Computed values

* VFeO3 [P21/c]: r2SCAN+U elastic constant C11 232 GPa, elastic constant C12 110 GPa, elastic constant C13 129 GPa, elastic constant C22 270 GPa, elastic constant C23 120 GPa, elastic constant C33 289 GPa
* amorphous 53.8SnO2–17Ga2O3–18.7ZnO–10.5HfO2 (mol%): DFT-r2SCAN (remark: a learned potential made the glass) zero-frequency dielectric constant 14.391
* KCsCN2 [Cm]: DFT-r2SCAN N 2p electron count per atom (filled states) 4.1, occupied N 2p band centre relative to the VBM -2.45 eV
* calcium copper selenite (CaCu(SeO3)2) [C2/c]: DFT-r2SCAN hole mass along the b-axis 25 m_e